First-principles data

rhombohedral Ag2Cl6MgMn [R3] was studied in r2SCAN+U, where its calculated E_gap equals 3.48 eV.

Within DFT (r2SCAN), rhombohedral Al2Be7CuMn2 [R-3m] is found to have a calculated E_gap of 0.00 eV.